First-principles data

When TaWRu4Pt2 (C2/m) is calculated with PET-MAD-S 1.6 (machine-learned potential), the conventional cell volume is 233.5 Å³, the number of formula units Z is 2 and the volume per atom is 14.59 Å³.

We ran DFT-r2SCAN on monoclinic Hf4Al2SiGe3 (Cm) and found that its conventional cell volume is 347.5 Å³ and its number of formula units Z is 2.